First-principles data

KIn2I3 (space group I4/mmm) by r2SCAN+rVV10 => magnitude of the In quadrupole coupling constant 10.5 MHz, position of the highest-frequency peak in the indium NQR spectrum 1.75 MHz
Mg3AuAl3Si2 (space group P-62m) by DFT (r2SCAN) => magnitude of the Al quadrupole coupling constant 2.03 MHz, position of the highest-frequency peak in the aluminum NQR spectrum 0.581 MHz, η of the EFG at Si 0.00
Sc3IrO (space group R-3c) by DFT (r2SCAN) => magnitude of the O quadrupole coupling constant 0.174 MHz, position of the highest-frequency peak in the oxygen NQR spectrum 0.052 MHz
C11H8Cl4N3ORe (space group P-1) by r2SCAN+rVV10 => magnitude of the O quadrupole coupling constant 4.64 MHz, position of the highest-frequency peak in the oxygen NQR spectrum 1.38 MHz
Ta2VRu3 (space group Cmmm) by DFT (r2SCAN) => magnitude of the V quadrupole coupling constant 0.954 MHz, position of the highest-frequency peak in the vanadium NQR spectrum 0.199 MHz
RbNiCl3 (space group P6_3/mmc) by r2SCAN+U => magnitude of the Ni quadrupole coupling constant 0.838 MHz, position of the highest-frequency peak in the nickel NQR spectrum 0.419 MHz, Cl-site Vzz -8.21 ×10²¹ V/m², η of the EFG at Cl 0.40, magnitude of the Cl quadrupole coupling constant 16.2 MHz, position of the highest-frequency peak in the chlorine NQR spectrum 8.33 MHz
RaZnOS (space group Cmcm) by DFT (r2SCAN) => magnitude of the S quadrupole coupling constant 12.9 MHz, position of the highest-frequency peak in the sulfur NQR spectrum 7.31 MHz
Ti3Ni2Cu (space group Cmmm) by DFT (r2SCAN) => magnitude of the Cu quadrupole coupling constant 7.37 MHz, position of the highest-frequency peak in the copper NQR spectrum 3.69 MHz
AcPaHfS6 (space group P-31c) by r2SCAN+rVV10 => magnitude of the Hf quadrupole coupling constant 376 MHz, position of the highest-frequency peak in the hafnium NQR spectrum 80.5 MHz, S-site Vzz 1.75 ×10²¹ V/m², η of the EFG at S 0.42, magnitude of the S quadrupole coupling constant 2.93 MHz, position of the highest-frequency peak in the sulfur NQR spectrum 1.51 MHz
Sc3NiZn (space group Cmcm) by DFT (r2SCAN) => magnitude of the Zn quadrupole coupling constant 3.28 MHz, position of the highest-frequency peak in the zinc NQR spectrum 0.984 MHz
Ruddlesden-Popper SrLa2Al2O7 by DFT (r2SCAN) => magnitude of the La quadrupole coupling constant 60.6 MHz, position of the highest-frequency peak in the lanthanum NQR spectrum 13.0 MHz, Al-site Vzz 1.42 ×10²¹ V/m², η of the EFG at Al 0.00, magnitude of the Al quadrupole coupling constant 5.02 MHz, position of the highest-frequency peak in the aluminum NQR spectrum 1.51 MHz
NbMo2B4 (space group Immm) by DFT (r2SCAN) => magnitude of the Mo quadrupole coupling constant 1.84 MHz, position of the highest-frequency peak in the molybdenum NQR spectrum 0.552 MHz
Rb2InNpCl6 (space group P2_1/c) by r2SCAN+U => magnitude of the In quadrupole coupling constant 23.0 MHz, position of the highest-frequency peak in the indium NQR spectrum 3.77 MHz
BaCuGaGe2 (space group I-4m2) by DFT (r2SCAN) => magnitude of the Cu quadrupole coupling constant 8.92 MHz, position of the highest-frequency peak in the copper NQR spectrum 4.46 MHz, Ga-site Vzz -4.68 ×10²¹ V/m², η of the EFG at Ga 0.00, magnitude of the Ga quadrupole coupling constant 19.4 MHz, position of the highest-frequency peak in the gallium NQR spectrum 9.69 MHz
V4ZnGaC2 (space group P-6m2) by DFT (r2SCAN) => magnitude of the Ga quadrupole coupling constant 54.9 MHz, position of the highest-frequency peak in the gallium NQR spectrum 27.4 MHz, C-site Vzz 0.16 ×10²¹ V/m², η of the EFG at C 0.00
Ca2TiPt4Ga3 (space group P-4m2) by DFT (r2SCAN) => magnitude of the Ti quadrupole coupling constant 6.75 MHz, position of the highest-frequency peak in the titanium NQR spectrum 1.45 MHz
Na2Pd3S4 (space group Fddd) by DFT (r2SCAN) => magnitude of the S quadrupole coupling constant 4.26 MHz, position of the highest-frequency peak in the sulfur NQR spectrum 2.27 MHz
CaNiSb (space group Pnma) by DFT (r2SCAN) => magnitude of the Ni quadrupole coupling constant 9.72 MHz, position of the highest-frequency peak in the nickel NQR spectrum 5.14 MHz, Sb-site Vzz 7.53 ×10²¹ V/m², η of the EFG at Sb 0.20, magnitude of the Sb quadrupole coupling constant 98.8 MHz, position of the highest-frequency peak in the antimony NQR spectrum 29.4 MHz
NbGe2 (space group Fddd) by DFT (r2SCAN) => magnitude of the Ge quadrupole coupling constant 54.7 MHz, position of the highest-frequency peak in the germanium NQR spectrum 9.08 MHz
LaBr2Cl (space group P2_1/m) by r2SCAN+rVV10 => magnitude of the Cl quadrupole coupling constant 8.97 MHz, position of the highest-frequency peak in the chlorine NQR spectrum 4.63 MHz
Ca2Ir3PdGe4 (space group P-4m2) by DFT (r2SCAN) => magnitude of the Pd quadrupole coupling constant 98.4 MHz, position of the highest-frequency peak in the palladium NQR spectrum 29.5 MHz
Ca2Ir3PdGa4 (space group P-4m2) by DFT (r2SCAN) => magnitude of the Pd quadrupole coupling constant 169 MHz, position of the highest-frequency peak in the palladium NQR spectrum 50.8 MHz
Sr2Rh2ZnIn (space group Ibam) by DFT (r2SCAN) => magnitude of the In quadrupole coupling constant 38.8 MHz, position of the highest-frequency peak in the indium NQR spectrum 6.30 MHz
SrAg2SiSe2S2 (space group C2) by DFT (r2SCAN) => magnitude of the S quadrupole coupling constant 16.1 MHz, position of the highest-frequency peak in the sulfur NQR spectrum 8.59 MHz